DFT results

Within r²SCAN, Hf2Zn (I4/mmm) is found to have a plasma energy of 4.3 eV, a root mean square Fermi speed of 0.46 ×10⁶ m/s, a states of both spins at Fermi level of 0.66 per eV per atom, an electron phonon coupling lambda of 0.47, a transport electron phonon coupling of 0.50 and a phonon energy below which half of the transport coupling lies of 12 meV.
La on Hf's site next to La on Hf's site in HfO2 (Pca21) was studied in HSE (remark: the host may rearrange around La_Hf–La_Hf(+2); the host may rearrange around La_Hf(+1)), where its binding energy (positive if they attract) (La_Hf(+1) + La_Hf(+1) → La_Hf–La_Hf(+2)) equals 0.42 eV.
Sr3Rh3Zn (Cmcm) was studied in r²SCAN, where its permittivity at 633 nm (ε1) equals -1.2 and its permittivity at 633 nm (ε2) equals 18.
Na2ScInS4 (P2/m) was studied in HSE, where its calculated least direct gap equals 2.67 eV and its calculated band gap with spin-orbit coupling equals 2.32 eV.
Within r²SCAN, Rb3AgF8 (P63mc) is found to have an energy of formation of -2.0 eV per atom.
Within r²SCAN, SrLaAgZn (P4mm) is found to have a reflectance (450 nm) of 47 %, a reflectance (550 nm) of 57 %, a reflectance (633 nm) of 63 % and a reflectance (650 nm) of 63 %.
Within r²SCAN, Mn5Fe5Si6 (Amm2) is found to have a shear modulus of 81 GPa.
Within r2SCAN+rVV10, Ti0.58Hf0.42O2 glass (remark: a learned potential made the glass) is found to have a density of 6.469 g/cm³, a Young's modulus of 140.218 GPa, a mean coordination of the cations of 6.100, a mean bond length of 2.024 Å and a formation energy of -3.486 eV/atom.
rutile MgF2 (P42/mnm) was studied in r²SCAN, where its band gap's slope at 300 K (by thermal expansion) equals -0.23 meV/K, its band gap's zero point shift (by thermal expansion) equals -83 meV and its band gap's shift at 300 K (by thermal expansion) equals -116 meV.
Within r2SCAN+U, Cr2MoO6 (Pbcn) is found to have a bulk modulus of 184 GPa.
Within r²SCAN, La6Pd2C (P21/c) is found to have a nearest neighbours (La–C) of 2.58 Å and a nearest neighbours (La–Pd) of 2.94 Å.
Ca2LaBiO6 (R-3) was studied in r²SCAN, where its strongest infrared line equals 340 cm-1, its strongest infrared line's intensity equals 2757 km/mol, its total infrared intensity equals 8062 km/mol and its highest polar longitudinal frequency equals 620 cm-1.